DFT results

Sc2Zn2In in No. 65
functional: r²SCAN
K0: 80 GPa

CsAcCoO4 in P21/m
functional: r2SCAN+U shifted to the HSE06 gap
refractive index nb at 589 nm: 1.92
refractive index at 589 nm for light polarized nearly perpendicular to the ab plane: 1.93
n(589 nm) at 5° from the a axis: 2.05

amorphous Al56Hf39Ti5 oxide
functional: r2SCAN+rVV10
remark: a learned potential made the glass; this method failed its lab check; its conductivities tend to be low
thermal conductivity at 300 K from Allen-Feldman theory: 0.927 W/m·K
thermal diffusivity κ/(ρc) at 300 K: 0.368 mm²/s

La7PS5 in No. 63
functional: r2SCAN+rVV10
DOS(EF): 0.48 per eV per atom